r2SCAN run on ScAs3O9 (No. 9), at 300 K finished: third-order anharmonic force in classically sampled thermal configurations as a percent of the harmonic force = 16, 100 × τ_4ph⁻¹/τ_total⁻¹ for heat-carrying modes = 30, Wigner coherence term as a percentage of total κL = 25